Calculated properties

Formula  Space group  Theory  Result
CuAlTeSe  Cc  r²SCAN+rVV10  D<sub>calc</sub> 5.12 g/cm^3; E<sub>hull</sub> (compound itself excluded from the hull) 15 meV per atom; cohesive energy 3.81 eV/atom
Sc2TiO5  Pnma  DFT-r2SCAN  D<sub>calc</sub> 4.71 g/cm^3; cohesive energy 6.94 eV/atom